r²SCAN+rVV10 gives Cs₃MgBr₆ [Cmc2₁] an electrons per atom (filled shells, Cs 5p) of 6.0, a band centre from the Fermi level (filled shells, Cs 5p) of -7.79 eV, an electrons per atom (filled shells, Br 4p) of 5.6 and a band centre from the Fermi level (filled shells, Br 4p) of -2.11 eV. DFT-r2SCAN gives Ba₂YPdO₆ [Fm3̄m] a calculated band gap of 0.00 eV. DFT-HSE06 predicts that barium metavanadate [C222] has a volume of 15.9 Å³/atom. DFT-r2SCAN gives CaRu2As2 [I4/mmm] a resistivity rise at 300 K of 0.36 % per K, a resistivity at 77 K of 3.8 μΩ cm, a resistivity of 8nm wire along best of three axes at 300 K of 31 μΩ cm, a current weighted mean free path at 300 K of 9.7 nm, a Drude lifetime at 300 K of 15 fs and an electronic thermal conductivity by Wiedemann Franz at 300 K of 33 W/(m K). DFT-r2SCAN predicts that pentacopper silicide [P4/mmm] has a states at the Fermi level of 0.27 per eV per atom. DFT (LDA) gives ZrGa₂Si [P4/mmm] a volume of 16.1 Å³/atom. DFT-r2SCAN gives Ag₂MgGeSeTe₃ [Cm] a lowest optical phonon at the zone centre (negative if imaginary) of 32.61 cm⁻¹. DFT-r2SCAN gives NiCu3Zn4 [P4/mmm] a calculated band gap of 0.00 eV. DFT-HSE06 predicts that PtAl4Ge [P4/mmm] has a formation energy of -0.55 eV/atom. PET-OMat-S (machine-learned potential) predicts that Ag2Al7 [P-31m] has a lowest optical phonon at the zone centre (negative if imaginary) of 65.08 cm⁻¹. DFT-r2SCAN gives BaCoN₃ [C2/m] an elastic constant (C44) of 6.9 GPa, an elastic constant (C55) of 14.2 GPa, an elastic constant (C66) of 6.2 GPa, an elastic constant (C15) of -2.9 GPa, an elastic constant (C25) of -1.1 GPa and an elastic constant (C35) of 2.9 GPa. r²SCAN+U gives Cu₃Mo₄O₁₂ [R3̄] an energy above hull of 4 meV/atom and a density of 6.08 g/cm³. a hydrogen-like model (on r²SCAN's band mass) gives a Li interstitial defect (Liᵢ) in SnGe₂O₆ [C2/c] (remark: a hydrogen-like estimate) a defect's donor level, below the conduction-band bottom of 0.08 eV and a defect's deepest level, from the nearer band edge of 0.08 eV. DFT-r2SCAN predicts that a (0001)-oriented surface of NaNdS₂ [R3̄m] (terminated by half a plane of Na over S, from the bulk band edges) (remark: 4f levels left out) has a surface ionization energy of 3.83 eV. r²SCAN+U gives SrMgV(PO₄)₂ [P1̄] (temp. 600 K) a frequency below which heat is carried in 100 nm grains (50%) of 65 cm-1 and a frequency below which heat is carried in 100 nm grains (90%) of 324 cm-1. r²SCAN + SOC gives Cu2CdIn2Se5 [Cm] (remark: The undoped crystal's own electrons and holes change the coefficient by 10 μV/K or more up to 10¹⁹ per cm³ at 300 K, up to 10²⁰ at 600 K and up to 10²⁰ at 900 K, and the second set's often at heavier doping and lower temperature too. Those values, of which some even have their sign reversed, hang on the gap, and on giving electrons and holes the same relaxation time. r2SCAN can close a real gap. HSE06 gives these bands a gap of 0.58 eV) a undoped conductivity over relaxation time (third, 300 K) of 0.62 ×10¹⁸ per Ω m s, a undoped conductivity over relaxation time (third, 600 K) of 1.6 ×10¹⁸ per Ω m s and a undoped conductivity over relaxation time (third, 900 K) of 2.9 ×10¹⁸ per Ω m s.